DFT results

Compound, Space group, Functional, Unit cell volume [Å³], Number of atoms in the cell, Volume per atom [Å³]
MgCd3Se2S2, Cmm2, DFT-PBEsol, 414.3, 16, 25.89